Calculated properties

r²SCAN gives Li2MgHfS4 (I-4m2) an effective mass of electrons of 0.38 mₑ.
r²SCAN gives Ba2LaPaO6 (P2_1/c) an effective mass of electrons of 35.00 mₑ.
r²SCAN gives SrSiOSe2 (P2_12_12_1) an effective mass of electrons of 0.59 mₑ.
r²SCAN+rVV10 gives C14H12Cl2N2O (P-1) an effective mass of electrons of 8.00 mₑ.
r²SCAN predicts that Be2As2O7 (C2/c) has an effective mass of electrons of 0.58 mₑ.
r²SCAN predicts that AuInGeSe2S2 (C2) (-0.8% strain applied along the [100] axis) has an effective mass of electrons of 0.16 mₑ.
r²SCAN+U+rVV10 gives V6O5F19 (P1) an effective mass of electrons of 9.50 mₑ.
r²SCAN+U gives Co10Ge3O16 (R-3m) an effective mass of electrons of 0.35 mₑ.
HSE06 predicts that MgAl2HfO6 (R3) has an effective mass of electrons of 0.65 mₑ.
PBEsol predicts that LaTeO3F (P-1) has an effective mass of electrons of 1.79 mₑ.
r²SCAN+U predicts that Mg3MnO4 (Cmmm) has an effective mass of electrons of 0.36 mₑ.
LDA predicts that KGaPH (P3m1) has an effective mass of electrons of 0.15 mₑ.